DFT results

We ran PBE+U on Li5FeTi6O16 in Pm and found that its unit cell volume is 298.8 Å³ and its number of atoms in the cell is 28.

When Ca8As2S5 in #36 is calculated with r²SCAN, the unit cell volume (60 atoms) is 1501 Å³.

We ran r²SCAN on Cd4Zn2SSe5 in P3m1 and found that its unit cell volume (12 atoms) is 314.7 Å³.

We ran r²SCAN on CsRbMg2Sb2 in P4mm and found that its unit cell volume is 213.8 Å³ and its number of formula units Z is 1.

When CuNiO2 in #166 is calculated with r²SCAN, the unit cell volume (hexagonal axes, Z = 3) is 123.7 Å³.

We ran SevenNet-l3i5 (machine-learned potential) on ordered Ba0.5Sr0.5Zr0.5Ti0.5O3 in #82 and found that its unit cell volume is 275.9 Å³ and its number of atoms in the cell is 20.

We ran MACE-MPA-0 (machine-learned potential) on Sr2Ni2CP2 in #12 and found that its unit cell volume (14 atoms) is 256.4 Å³ and its volume per atom is 18.31 Å³.

When La3Cu4Sn4 in #217 is calculated with r²SCAN, the unit cell volume (22 atoms) is 515.0 Å³.